{"formula": "Hf2Pd2Sc", "sg": "P4/mbm", "xc": "r2SCAN", "unscreened Drude plasma energy [eV]": 2.78, "smallest eigenvalue of the unscreened plasma frequency tensor [eV]": 2.40, "lowest plasmon energy ħω_pl [eV]": 13.99, "−ε1/ε2 at 633 nm": 0.32, "solar energy absorption of an opaque layer [%]": 40, "visible light transmission (VLT) through a 10 nm film [%]": 28}
{"formula": "Co2Si7Y3", "sg": "Cmmm", "xc": "r2SCAN", "unscreened Drude plasma energy [eV]": 4.10, "smallest eigenvalue of the unscreened plasma frequency tensor [eV]": 2.49, "lowest plasmon energy ħω_pl [eV]": 17.14, "solar energy absorption of an opaque layer [%]": 44, "visible light transmission (VLT) through a 10 nm film [%]": 17, "spectral width of the indefinite-permittivity range [eV]": 0.00}
{"formula": "BiCrS2", "sg": "R-3m", "xc": "r2SCAN", "unscreened Drude plasma energy [eV]": 4.87, "smallest eigenvalue of the unscreened plasma frequency tensor [eV]": 0.75, "lowest plasmon energy ħω_pl [eV]": 7.04, "solar energy absorption of an opaque layer [%]": 50, "visible light transmission (VLT) through a 10 nm film [%]": 33, "spectral width of the indefinite-permittivity range [eV]": 1.00}
{"formula": "Ag4Sr3Zn2", "sg": "C2/m", "xc": "r2SCAN", "unscreened Drude plasma energy [eV]": 4.82, "smallest eigenvalue of the unscreened plasma frequency tensor [eV]": 3.85, "lowest plasmon energy ħω_pl [eV]": 4.37, "photon-energy span of the clear window above the plasmon [eV]": 0.00, "−ε1/ε2 at 633 nm": 0.96, "solar energy absorption of an opaque layer [%]": 29}
{"formula": "CoGe4Ni3", "sg": "Pm", "xc": "r2SCAN", "unscreened Drude plasma energy [eV]": 3.90, "smallest eigenvalue of the unscreened plasma frequency tensor [eV]": 2.76, "lowest plasmon energy ħω_pl [eV]": 19.10, "solar energy absorption of an opaque layer [%]": 47, "visible light transmission (VLT) through a 10 nm film [%]": 21, "spectral width of the indefinite-permittivity range [eV]": 0.00}
{"formula": "Zr3Ni4", "sg": "R-3", "xc": "r2SCAN", "unscreened Drude plasma energy [eV]": 2.63, "smallest eigenvalue of the unscreened plasma frequency tensor [eV]": 2.34, "lowest plasmon energy ħω_pl [eV]": 15.64, "solar energy absorption of an opaque layer [%]": 42, "visible light transmission (VLT) through a 10 nm film [%]": 20, "spectral width of the indefinite-permittivity range [eV]": 0.00}
{"formula": "AuNiTaTi", "sg": "P4mm", "xc": "r2SCAN", "unscreened Drude plasma energy [eV]": 4.30, "smallest eigenvalue of the unscreened plasma frequency tensor [eV]": 3.24, "lowest plasmon energy ħω_pl [eV]": 13.35, "solar energy absorption of an opaque layer [%]": 43, "visible light transmission (VLT) through a 10 nm film [%]": 15, "spectral width of the indefinite-permittivity range [eV]": 0.02}
{"formula": "Ni5Rh4", "sg": "I4/mmm", "xc": "r2SCAN", "unscreened Drude plasma energy [eV]": 5.39, "smallest eigenvalue of the unscreened plasma frequency tensor [eV]": 5.19, "lowest plasmon energy ħω_pl [eV]": 22.96, "−ε1/ε2 at 633 nm": 0.57, "solar energy absorption of an opaque layer [%]": 25, "visible light transmission (VLT) through a 10 nm film [%]": 14}
{"formula": "Ba3LaTe4", "sg": "Cmmm", "xc": "r2SCAN+rVV10", "unscreened Drude plasma energy [eV]": 2.70, "smallest eigenvalue of the unscreened plasma frequency tensor [eV]": 2.58, "lowest plasmon energy ħω_pl [eV]": 10.89, "interband threshold energy Eib [eV]": 0.53, "solar energy absorption of an opaque layer [%]": 77, "visible light transmission (VLT) through a 10 nm film [%]": 90}
{"formula": "AgPd8Te2", "sg": "C2/m", "xc": "r2SCAN", "unscreened Drude plasma energy [eV]": 3.59, "smallest eigenvalue of the unscreened plasma frequency tensor [eV]": 3.12, "−ε1/ε2 at 633 nm": 0.33, "solar energy absorption of an opaque layer [%]": 37, "visible light transmission (VLT) through a 10 nm film [%]": 24, "spectral width of the indefinite-permittivity range [eV]": 0.00}
{"formula": "MnPtZr2", "sg": "P4/mmm", "xc": "r2SCAN", "unscreened Drude plasma energy [eV]": 4.06, "smallest eigenvalue of the unscreened plasma frequency tensor [eV]": 1.90, "lowest plasmon energy ħω_pl [eV]": 15.19, "−ε1/ε2 at 633 nm": 0.46, "solar energy absorption of an opaque layer [%]": 39, "visible light transmission (VLT) through a 10 nm film [%]": 32}
{"formula": "MgNNi3", "sg": "Pm-3m", "xc": "r2SCAN", "unscreened Drude plasma energy [eV]": 3.43, "lowest plasmon energy ħω_pl [eV]": 7.13, "solar energy absorption of an opaque layer [%]": 51, "visible light transmission (VLT) through a 10 nm film [%]": 40, "average interband dielectric loss factor ε″ over the 800–2500 nm band": 16}
{"formula": "In7Pd3", "sg": "Im-3m", "xc": "r2SCAN", "unscreened Drude plasma energy [eV]": 4.91, "lowest plasmon energy ħω_pl [eV]": 11.89, "−ε1/ε2 at 633 nm": 0.39, "solar energy absorption of an opaque layer [%]": 32, "visible light transmission (VLT) through a 10 nm film [%]": 15, "average interband dielectric loss factor ε″ over the 800–2500 nm band": 40}
{"formula": "Pt2S3", "sg": "R-3m", "xc": "r2SCAN+rVV10", "unscreened Drude plasma energy [eV]": 2.74, "smallest eigenvalue of the unscreened plasma frequency tensor [eV]": 0.64, "lowest plasmon energy ħω_pl [eV]": 5.29, "solar energy absorption of an opaque layer [%]": 50, "visible light transmission (VLT) through a 10 nm film [%]": 22, "spectral width of the indefinite-permittivity range [eV]": 0.13}
{"formula": "ZrRh6In5", "sg": "Cmmm", "xc": "r2SCAN", "unscreened Drude plasma energy [eV]": 3.70, "smallest eigenvalue of the unscreened plasma frequency tensor [eV]": 2.89, "lowest plasmon energy ħω_pl [eV]": 12.26, "solar energy absorption of an opaque layer [%]": 47, "visible light transmission (VLT) through a 10 nm film [%]": 23, "spectral width of the indefinite-permittivity range [eV]": 0.00}
{"formula": "L21 Cu2InY", "xc": "r2SCAN", "unscreened Drude plasma energy [eV]": 5.00, "lowest plasmon energy ħω_pl [eV]": 13.14, "solar energy absorption of an opaque layer [%]": 45, "visible light transmission (VLT) through a 10 nm film [%]": 25, "average interband dielectric loss factor ε″ over the 800–2500 nm band": 21}
{"formula": "Cu2InYb2", "sg": "P4/mbm", "xc": "r2SCAN", "unscreened Drude plasma energy [eV]": 3.59, "smallest eigenvalue of the unscreened plasma frequency tensor [eV]": 3.49, "lowest plasmon energy ħω_pl [eV]": 12.33, "−ε1/ε2 at 633 nm": 0.62, "solar energy absorption of an opaque layer [%]": 33, "visible light transmission (VLT) through a 10 nm film [%]": 32}
{"formula": "Ca4Ga3Ni", "sg": "Pmm2", "xc": "r2SCAN", "unscreened Drude plasma energy [eV]": 3.38, "smallest eigenvalue of the unscreened plasma frequency tensor [eV]": 1.65, "lowest plasmon energy ħω_pl [eV]": 11.87, "−ε1/ε2 at 633 nm": 0.49, "solar energy absorption of an opaque layer [%]": 40, "visible light transmission (VLT) through a 10 nm film [%]": 39}
{"formula": "MoPdRh", "sg": "I4mm", "xc": "r2SCAN", "unscreened Drude plasma energy [eV]": 6.46, "smallest eigenvalue of the unscreened plasma frequency tensor [eV]": 4.61, "lowest plasmon energy ħω_pl [eV]": 9.96, "−ε1/ε2 at 633 nm": 0.36, "solar energy absorption of an opaque layer [%]": 28, "visible light transmission (VLT) through a 10 nm film [%]": 12}
{"formula": "SnTi3", "sg": "Pmmn", "xc": "r2SCAN", "unscreened Drude plasma energy [eV]": 1.90, "smallest eigenvalue of the unscreened plasma frequency tensor [eV]": 1.58, "lowest plasmon energy ħω_pl [eV]": 16.90, "solar energy absorption of an opaque layer [%]": 45, "visible light transmission (VLT) through a 10 nm film [%]": 24, "spectral width of the indefinite-permittivity range [eV]": 0.00}
{"formula": "MoTiZr", "sg": "Imma", "xc": "r2SCAN", "unscreened Drude plasma energy [eV]": 3.80, "smallest eigenvalue of the unscreened plasma frequency tensor [eV]": 3.17, "lowest plasmon energy ħω_pl [eV]": 10.39, "solar energy absorption of an opaque layer [%]": 36, "visible light transmission (VLT) through a 10 nm film [%]": 12, "spectral width of the indefinite-permittivity range [eV]": 0.00}
{"formula": "Pd2YZn4", "sg": "P42/mnm", "xc": "r2SCAN", "unscreened Drude plasma energy [eV]": 5.25, "smallest eigenvalue of the unscreened plasma frequency tensor [eV]": 4.69, "lowest plasmon energy ħω_pl [eV]": 12.05, "−ε1/ε2 at 633 nm": 0.54, "solar energy absorption of an opaque layer [%]": 34, "visible light transmission (VLT) through a 10 nm film [%]": 30}
{"formula": "Pd8Ga2Te", "sg": "Immm", "xc": "r2SCAN", "unscreened Drude plasma energy [eV]": 4.18, "smallest eigenvalue of the unscreened plasma frequency tensor [eV]": 3.94, "−ε1/ε2 at 633 nm": 0.28, "solar energy absorption of an opaque layer [%]": 36, "visible light transmission (VLT) through a 10 nm film [%]": 24, "spectral width of the indefinite-permittivity range [eV]": 0.00}
{"formula": "CrRu4Ti5", "sg": "P4/mmm", "xc": "r2SCAN", "unscreened Drude plasma energy [eV]": 4.13, "smallest eigenvalue of the unscreened plasma frequency tensor [eV]": 3.33, "lowest plasmon energy ħω_pl [eV]": 10.71, "solar energy absorption of an opaque layer [%]": 44, "visible light transmission (VLT) through a 10 nm film [%]": 11, "spectral width of the indefinite-permittivity range [eV]": 0.00}
{"formula": "Ca2Ag3In2", "sg": "C2/m", "xc": "r2SCAN", "unscreened Drude plasma energy [eV]": 4.37, "smallest eigenvalue of the unscreened plasma frequency tensor [eV]": 2.98, "lowest plasmon energy ħω_pl [eV]": 8.98, "−ε1/ε2 at 633 nm": 1.1, "solar energy absorption of an opaque layer [%]": 29, "visible light transmission (VLT) through a 10 nm film [%]": 36}
{"formula": "Ag2LaSn2Y", "sg": "P3m1", "xc": "r2SCAN", "unscreened Drude plasma energy [eV]": 1.51, "smallest eigenvalue of the unscreened plasma frequency tensor [eV]": 1.00, "lowest plasmon energy ħω_pl [eV]": 12.36, "solar energy absorption of an opaque layer [%]": 48, "visible light transmission (VLT) through a 10 nm film [%]": 23, "spectral width of the indefinite-permittivity range [eV]": 0.00}
{"formula": "AuPd2", "sg": "I4/mmm", "xc": "r2SCAN", "unscreened Drude plasma energy [eV]": 5.90, "smallest eigenvalue of the unscreened plasma frequency tensor [eV]": 5.65, "lowest plasmon energy ħω_pl [eV]": 22.93, "−ε1/ε2 at 633 nm": 0.63, "solar energy absorption of an opaque layer [%]": 30, "visible light transmission (VLT) through a 10 nm film [%]": 26}
{"formula": "Al2Ba2LaP4", "sg": "C2/m", "xc": "r2SCAN+rVV10", "unscreened Drude plasma energy [eV]": 2.35, "smallest eigenvalue of the unscreened plasma frequency tensor [eV]": 1.36, "lowest plasmon energy ħω_pl [eV]": 12.50, "solar energy absorption of an opaque layer [%]": 69, "visible light transmission (VLT) through a 10 nm film [%]": 56, "spectral width of the indefinite-permittivity range [eV]": 0.00}
{"formula": "Pd4Pu3", "sg": "R-3", "xc": "r2SCAN", "unscreened Drude plasma energy [eV]": 2.20, "smallest eigenvalue of the unscreened plasma frequency tensor [eV]": 1.88, "solar energy absorption of an opaque layer [%]": 44, "visible light transmission (VLT) through a 10 nm film [%]": 27, "average interband dielectric loss factor ε″ over the 800–2500 nm band": 40}
{"formula": "Bi3Sn3Sr2", "sg": "P-62m", "xc": "r2SCAN+rVV10", "unscreened Drude plasma energy [eV]": 2.72, "smallest eigenvalue of the unscreened plasma frequency tensor [eV]": 2.05, "lowest plasmon energy ħω_pl [eV]": 12.63, "solar energy absorption of an opaque layer [%]": 46, "visible light transmission (VLT) through a 10 nm film [%]": 13, "spectral width of the indefinite-permittivity range [eV]": 0.00}
{"formula": "MoSnW", "sg": "I4/mmm", "xc": "r2SCAN", "unscreened Drude plasma energy [eV]": 3.12, "smallest eigenvalue of the unscreened plasma frequency tensor [eV]": 1.09, "lowest plasmon energy ħω_pl [eV]": 16.63, "solar energy absorption of an opaque layer [%]": 45, "visible light transmission (VLT) through a 10 nm film [%]": 11, "spectral width of the indefinite-permittivity range [eV]": 0.21}